Calculated properties

formula & space group & method & remark & result \\
\hline
potassium silver iodide (K$_{5}$AgI$_{4}$) & I4/m & r2SCAN & - & cell volume V (20 atoms) 884.6 Å³; volume per atom 44.23 Å³ \\
intermetallic LaYPt$_{4}$Ga$_{4}$ & P4mm & PET-OMat-S (machine-learned potential) & - & cell volume V (Z = 1) 192.7 Å³; volume per atom 19.27 Å³ \\
LaYAl2O6 & P4/mmm & AM05 & - & cell volume V (Z = 1) 103.9 Å³ \\
Na3H2F & I4/mmm & vdW-DF & - & cell volume V (Z = 2) 169.1 Å³; volume per atom 14.10 Å³ \\
Ag$_{2}$MoI$_{4}$O$_{14}$ & C2/c & r2SCAN & - & cell volume V 1240 Å³; number of atoms in the cell 84 \\
LaHfSbO6 & P312 & LDA & - & cell volume V 125.7 Å³; number of formula units Z 1 \\
vanadium bromide (VBr$_{3}$) & P$\bar{1}$ & HSE06 & - & cell volume V 259.8 Å³; number of atoms in the cell 8; volume per atom 32.47 Å³ \\
Ba3Ti2O7 & Fmm2 & r2SCAN & - & cell volume V 691.2 Å³; number of atoms in the cell 48; volume per atom 14.40 Å³ \\
intermetallic Fe$_{2}$Co$_{2}$Ni & I4mm & MACE-MPA-0 (machine-learned potential) & - & cell volume V 115.8 Å³; number of atoms in the cell 10 \\
zirconium iron germanide (Zr$_{2}$Fe$_{3}$Ge) & P6$_{3}$/mmc & r2SCAN & doubtful & cell volume V 181.0 Å³; number of formula units Z 2 \\
C3H5N3O8 & Cmc21 & PET-OMat-S+D3(BJ) (machine-learned potential) & - & cell volume V 797.1 Å³; number of formula units Z 4 \\
GaIn4BP6 & Cm & r2SCAN & - & cell volume V 531.2 Å³; number of formula units Z 2 \\